[r²SCAN] orthorhombic ErNiSn (space group #62): formation energy per atom = -0.7 eV atom⁻¹
[r²SCAN] Zr2AlN (space group Cmcm): formation energy per atom = -1.2 eV atom⁻¹